First-principles data

When C4H12Br4CuN2 [C2/c] is calculated with r²SCAN+rVV10, the average Bader charge of N is -1.10 e, the average Bader charge of H is 0.22 e, the average Bader charge of Cu is 0.81 e, the average Bader charge of C is 0.27 e and the average Bader charge of Br is -0.59 e.

We ran DFT (r2SCAN) on Ru₃Ir₅ [Pmm2, #25] and found that its average Bader charge of Ru is 0.17 e and its average Bader charge of Ir is -0.10 e.

When MgZrSb [P4/nmm, #129] is calculated with DFT (r2SCAN), the average Bader charge of Mg is 1.52 e, the average Bader charge of Zr is 0.57 e and the average Bader charge of Sb is -2.03 e.

When Mg2Pd4Ag3 [C2/m] is calculated with DFT (r2SCAN), the average Bader charge of Mg is 1.60 e, the average Bader charge of Pd is -0.64 e and the average Bader charge of Ag is -0.22 e.

We ran r²SCAN+rVV10 on FrLiMnS₂ [I4̄m2, #119] and found that its average Bader charge of Fr is 0.81 e, its average Bader charge of Li is 0.87 e, its average Bader charge of Mn is 1.12 e and its average Bader charge of S is -1.40 e.

When Ti₂PdBi [P3̄m1, #164] is calculated with r²SCAN+rVV10, the average Bader charge of Ti is 0.81 e, the average Bader charge of Pd is -1.41 e and the average Bader charge of Bi is -0.21 e.

When Li₂PuAt₆ [P3̄1m, #162] is calculated with r²SCAN+rVV10, the average Bader charge of Li is 0.90 e, the average Bader charge of Pu is 1.69 e and the average Bader charge of At is -0.58 e.

We ran DFT (r2SCAN) on NaReO2F2 [Cmcm] and found that its average Bader charge of Na is 0.92 e, its average Bader charge of Re is 2.68 e, its average Bader charge of O is -1.03 e and its average Bader charge of F is -0.77 e.

When LaGa₃ [C2/m, #12] is calculated with DFT (r2SCAN), the average Bader charge of La is 1.40 e and the average Bader charge of Ga is -0.47 e.

We ran DFT (r2SCAN) on LaRh₃SnB [Cmcm, #63] and found that its average Bader charge of La is 1.60 e, its average Bader charge of Rh is -0.67 e, its average Bader charge of Sn is 0.25 e and its average Bader charge of B is 0.16 e.

We ran DFT (r2SCAN) on Fe₁₀AlB₃ [Fm3̄m, #225] and found that its average Bader charge of Fe is 0.13 e, its average Bader charge of Al is 1.46 e and its average Bader charge of B is -0.92 e.

When Na₂TiSiS₅ [Cmc2₁, #36] is calculated with DFT (r2SCAN), the average Bader charge of Na is 0.87 e, the average Bader charge of Ti is 1.83 e, the average Bader charge of Si is 2.65 e and the average Bader charge of S is -1.25 e.

When Ba₂Rh₄InSb₃ [P4̄m2, #115] is calculated with DFT (r2SCAN), the average Bader charge of Ba is 1.26 e, the average Bader charge of Rh is -0.73 e, the average Bader charge of In is 0.44 e and the average Bader charge of Sb is -0.02 e.

We ran DFT (r2SCAN) on Cu₁₅Au₄Ge [P4/mmm, #123] and found that its average Bader charge of Cu is 0.16 e, its average Bader charge of Au is -0.59 e and its average Bader charge of Ge is -0.08 e.

When CaCo₂Si₂ [I4/mmm, #139] is calculated with DFT (r2SCAN), the average Bader charge of Ca is 1.37 e, the average Bader charge of Co is -0.60 e and the average Bader charge of Si is -0.09 e.

When PaHTeBr [R3m] is calculated with r²SCAN+rVV10, the average Bader charge of Pa is 1.98 e, the average Bader charge of H is -0.58 e, the average Bader charge of Te is -0.78 e and the average Bader charge of Br is -0.63 e.